{"compound": "BaAl4As2O12", "space_group": "I4/m", "method": "r2SCAN", "average on-site IFC (Ba) [N/m]": 94, "average on-site IFC (Al) [N/m]": 341, "average on-site IFC (As) [N/m]": 613, "average on-site IFC (O) [N/m]": 291}
{"compound": "CuAlGeTe4", "space_group": "I-4", "method": "r2SCAN+rVV10", "average on-site IFC (Cu) [N/m]": 64, "average on-site IFC (Al) [N/m]": 135, "average on-site IFC (Ge) [N/m]": 158, "average on-site IFC (Te) [N/m]": 113}
{"compound": "MgSn(AsO4)2", "space_group": "C2/m", "method": "r2SCAN", "average on-site IFC (Mg) [N/m]": 146, "average on-site IFC (Sn) [N/m]": 413, "average on-site IFC (As) [N/m]": 793, "average on-site IFC (O) [N/m]": 283}
{"compound": "BaCaMgSbAs", "space_group": "Cmc2_1", "method": "r2SCAN+rVV10", "average on-site IFC (Ba) [N/m]": 55, "average on-site IFC (Ca) [N/m]": 69, "average on-site IFC (Mg) [N/m]": 83, "average on-site IFC (Sb) [N/m]": 88, "average on-site IFC (As) [N/m]": 82}
{"compound": "Ni7PdSi8", "space_group": "P-1", "method": "r2SCAN", "average on-site IFC (Ni) [N/m]": 166, "average on-site IFC (Pd) [N/m]": 202, "average on-site IFC (Si) [N/m]": 167}
{"compound": "magnesium indium sulfide", "space_group": "I-42m", "method": "r2SCAN+rVV10", "average on-site IFC (Mg) [N/m]": 115, "average on-site IFC (In) [N/m]": 167, "average on-site IFC (S) [N/m]": 132}
{"compound": "SrMnF5", "space_group": "C2/c", "method": "r2SCAN+U", "average on-site IFC (Sr) [N/m]": 129, "average on-site IFC (Mn) [N/m]": 419, "average on-site IFC (F) [N/m]": 111}
{"compound": "BaSr2Y6O12", "space_group": "P-6", "method": "r2SCAN", "average on-site IFC (Ba) [N/m]": 82, "average on-site IFC (Sr) [N/m]": 134, "average on-site IFC (Y) [N/m]": 238, "average on-site IFC (O) [N/m]": 140}
{"compound": "BiGa2Al(BO3)4", "space_group": "C2", "method": "r2SCAN", "average on-site IFC (Bi) [N/m]": 190, "average on-site IFC (Ga) [N/m]": 285, "average on-site IFC (Al) [N/m]": 278, "average on-site IFC (B) [N/m]": 619, "average on-site IFC (O) [N/m]": 353}
{"compound": "NiFeTeO6", "space_group": "P4_2nm", "method": "r2SCAN+U", "average on-site IFC (Ni) [N/m]": 304, "average on-site IFC (Fe) [N/m]": 241, "average on-site IFC (Te) [N/m]": 581, "average on-site IFC (O) [N/m]": 218}
{"compound": "ZnFeP2O7", "space_group": "P-1", "method": "r2SCAN+U", "average on-site IFC (Zn) [N/m]": 133, "average on-site IFC (Fe) [N/m]": 168, "average on-site IFC (P) [N/m]": 1006, "average on-site IFC (O) [N/m]": 363}
{"compound": "β-lithium beryllium silicate", "method": "r2SCAN", "average on-site IFC (Li) [N/m]": 82, "average on-site IFC (Be) [N/m]": 250, "average on-site IFC (Si) [N/m]": 762, "average on-site IFC (O) [N/m]": 322}
{"compound": "InSbS4", "space_group": "Imma", "method": "r2SCAN", "average on-site IFC (In) [N/m]": 125, "average on-site IFC (Sb) [N/m]": 210, "average on-site IFC (S) [N/m]": 117}
{"compound": "RuSbS", "space_group": "P2_1/c", "method": "r2SCAN", "average on-site IFC (Ru) [N/m]": 291, "average on-site IFC (Sb) [N/m]": 194, "average on-site IFC (S) [N/m]": 204}
{"compound": "Ca2CuO3", "space_group": "Immm", "method": "r2SCAN", "average on-site IFC (Ca) [N/m]": 133, "average on-site IFC (Cu) [N/m]": 267, "average on-site IFC (O) [N/m]": 152}
{"compound": "CuRuF7", "space_group": "Imma", "method": "r2SCAN", "average on-site IFC (Cu) [N/m]": 223, "average on-site IFC (Ru) [N/m]": 838, "average on-site IFC (F) [N/m]": 157}
{"compound": "GdS2", "space_group": "P21/c", "method": "r2SCAN", "average on-site IFC (Gd) [N/m]": 119, "average on-site IFC (S) [N/m]": 117}
{"compound": "SrMgP2O7", "space_group": "P21/c", "method": "r2SCAN", "average on-site IFC (Sr) [N/m]": 107, "average on-site IFC (Mg) [N/m]": 171, "average on-site IFC (P) [N/m]": 1043, "average on-site IFC (O) [N/m]": 363}
{"compound": "hexagonal FeInO3", "method": "r2SCAN+U", "average on-site IFC (Fe) [N/m]": 278, "average on-site IFC (In) [N/m]": 245, "average on-site IFC (O) [N/m]": 194}
{"compound": "YCr2Al20", "space_group": "Fd-3m", "method": "r2SCAN", "average on-site IFC (Y) [N/m]": 94, "average on-site IFC (Cr) [N/m]": 182, "average on-site IFC (Al) [N/m]": 106}
{"compound": "LiRhF6", "space_group": "R-3", "method": "r2SCAN", "average on-site IFC (Li) [N/m]": 39, "average on-site IFC (Rh) [N/m]": 889, "average on-site IFC (F) [N/m]": 149}
{"compound": "superfluorous phase B (Mg10Si3O14F4)", "method": "r2SCAN", "average on-site IFC (Mg) [N/m]": 201, "average on-site IFC (Si) [N/m]": 621, "average on-site IFC (O) [N/m]": 276, "average on-site IFC (F) [N/m]": 149}
{"compound": "SnICl", "space_group": "Pnma", "method": "r2SCAN+rVV10", "average on-site IFC (Sn) [N/m]": 57, "average on-site IFC (I) [N/m]": 46, "average on-site IFC (Cl) [N/m]": 53}
{"compound": "Na2CdCl4", "space_group": "Pbam", "method": "r2SCAN", "average on-site IFC (Na) [N/m]": 28, "average on-site IFC (Cd) [N/m]": 90, "average on-site IFC (Cl) [N/m]": 54}